According to r²SCAN+rVV10, SrPb₂I₆ (P3̄1m) has a density ρ of 5.37 g cm⁻³ and an energy above the convex hull of competing phases of 4 meV atom⁻¹.
At the r²SCAN+rVV10, from the Fermi surface level, Rb₂BaAu₃Sb₃ (P6₃/mcm) shows a mean plasma frequency of 3.52 eV.